Calculated properties

Hg3SeTe2 (Cc) was studied in Stillinger-Weber (force field), where its volume of the unit cell equals 762.0 Å³ and its number of atoms in the cell equals 24.
Within EAM (force field), orthorhombic CoPt$_{3}$Cu$_{2}$ (Pmm2) is found to have a volume of the unit cell (6 atoms) of 78.80 Å³ and a volume per atom of 13.13 Å³.
rhombohedral CuFe$_{3}$Ni$_{3}$ (R3m) was studied in PBEsol, where its volume of the unit cell (hexagonal axes, 21 atoms) equals 227.6 Å³ and its volume per atom equals 10.84 Å³.
Within r²SCAN, rhombohedral K$_{2}$TlGdO$_{4}$ (R-3m) is found to have a volume of the unit cell (hexagonal axes) of 388.3 Å³ and a number of atoms in the cell of 24.
monoclinic Ga$_{3}$Te$_{2}$Se (Cm) was studied in rev-vdW-DF2, where its volume of the unit cell (Z = 4) equals 694.3 Å³.
YCu2Si (P63/mmc) was studied in r²SCAN, where its volume of the unit cell equals 132.2 Å³ and its number of atoms in the cell equals 8.
monoclinic Ba$_{3}$La$_{2}$Sb$_{4}$ (P2$_{1}$/c) was studied in r2SCAN+rVV10, where its volume of the unit cell equals 1359 Å³ and its number of formula units Z equals 4.
Within MACE-MPA-0 (machine-learned potential), orthorhombic FePtNi$_{2}$ (Cmmm) is found to have a volume of the unit cell (8 atoms) of 101.2 Å³.
monoclinic P$_{4}$SO$_{6}$ (P2$_{1}$/c) was studied in r2SCAN+D3(BJ), where its volume of the unit cell (Z = 4) equals 705.4 Å³.
tetragonal MoCu (P4/nmm) was studied in PBEsol, where its volume of the unit cell (Z = 2) equals 54.66 Å³.
Within rev-vdW-DF2, trigonal Ti$_{2}$Mo$_{2}$SeTe$_{7}$ (P3m1) is found to have a volume of the unit cell of 308.4 Å³, a number of formula units Z of 1 and a volume per atom of 25.70 Å³.
cubic PdNi$_{4}$S$_{8}$ (F-43m) was studied in PBEsol, where its volume of the unit cell (Z = 4) equals 843.2 Å³.